crystal & space group & method & result \\
\hline
As$_{2}$MnTe$_{4}$ & C2/m & r²SCAN+rVV10 & 46 component of the elastic stiffness tensor in Voigt notation 3.1 GPa \\
AlTh & Cmcm & r2SCAN meta-GGA & 11 component of the elastic stiffness tensor in Voigt notation 104 GPa; 12 component of the elastic stiffness tensor in Voigt notation 47.6 GPa; 13 component of the elastic stiffness tensor in Voigt notation 63.2 GPa; 22 component of the elastic stiffness tensor in Voigt notation 144 GPa; 23 component of the elastic stiffness tensor in Voigt notation 34.6 GPa; 33 component of the elastic stiffness tensor in Voigt notation 132 GPa \\